Crystal & Symmetry & Theory & Result \\
\hline
CrBe4H4 & I4/mmm & PBEsol & unit cell volume (Z = 2) 133.7 Å³ \\
Cd$_{5}$GeAs$_{2}$S$_{4}$ & P$\bar{4}$m2, #115 & r²SCAN & unit cell volume (Z = 1) 304.9 Å³ \\
beta-NiZn & Pm$\bar{3}$m, #221 & r²SCAN & unit cell volume 23.18 Å³; number of atoms in the cell 2 \\
CdZnO$_{2}$ & P3m1, #156 & r²SCAN & unit cell volume 55.65 Å³; number of atoms in the cell 4; volume per atom 13.91 Å³ \\
CaPtSiN & P4/nmm, #129 & MS-PBEl & unit cell volume (8 atoms) 128.5 Å³ \\
HfMo$_{2}$N & Cmmm, #65 & PBEsol & unit cell volume 113.8 Å³; number of formula units Z 2 \\
GdCu3O3 & Pccn & r²SCAN & unit cell volume 388.9 Å³; number of atoms in the cell 28; volume per atom 13.89 Å³ \\
Ta6Pd7 & R-3m & r²SCAN & unit cell volume (hexagonal axes) 633.1 Å³; number of formula units Z 3 \\